{"compound": "hexagonal perovskite Ba3MgSb2O9", "system": "vacant O site (Va_O), Wyckoff position 6h (0.52, 0.04, 0.25)", "method": "r²SCAN with HSE06 band edges", "luminescence band width at 300 K for capture of a hole by the defect with charge +1 [eV]": 0.72}
{"compound": "β-Cs2SO4", "system": "Ba substituting for Cs (Ba_Cs), direct coordinates 0.01 0.25 0.2, Wyckoff symbol 4c", "method": "r²SCAN with HSE06 band edges", "remark": "further charges may be stable", "luminescence band width at 300 K for capture of a hole by the defect with charge 0 [eV]": 1.19}
{"compound": "SnCuTb₃S₇", "space_group": "P6₃, hexagonal", "system": "Sn antisite on the Tb site", "method": "r²SCAN with HSE06 band edges", "spectral width of the emission at T = 300 K (e⁻ capture, initial q = 0) [eV]": 0.33}
{"compound": "pyrite-type SiN2", "system": "S substituting for N (S_N)", "method": "r²SCAN with HSE06 band edges", "luminescence band width at 300 K for capture of a hole by the defect with charge 0 [eV]": 0.86}
{"compound": "Sr2TbAlSe5", "space_group": "Cmc21", "system": "Mg on Tb's site", "method": "r²SCAN+rVV10 with HSE06 band edges", "spectral width of the emission at T = 300 K (e⁻ capture, initial q = 0) [eV]": 0.41}
{"compound": "Zn3O(SO4)2", "space_group": "P21/m, #11", "system": "N substituting for O (N_O), Wyckoff position 2e at (0.13, 0.25, 0.01)", "method": "r²SCAN with HSE06 band edges", "spectral width of the emission at T = 300 K (e⁻ capture, initial q = 0) [eV]": 0.68}
{"compound": "wurtsalt ZnZrN2", "system": "Nb substituting for Zr (Nb_Zr)", "method": "r²SCAN with HSE06 band edges", "remark": "further charges may be stable", "luminescence band width at 300 K for capture of a hole by the defect with charge 0 [eV]": 0.48}
{"compound": "stannite Cu2CdSiTe4", "space_group": "I-42m, #121", "system": "Si-on-Cu antisite (Si_Cu)", "method": "r²SCAN+rVV10 with HSE06 band edges", "luminescence band width at 300 K for capture of a hole by the defect with charge 0 [eV]": 0.21}
{"compound": "GaO", "space_group": "P41212, #92", "system": "N substituting for O (N_O)", "method": "r²SCAN with HSE06 band edges", "remark": "further charges may be stable", "spectral width of the emission at T = 300 K (e⁻ capture, initial q = 0) [eV]": 0.53}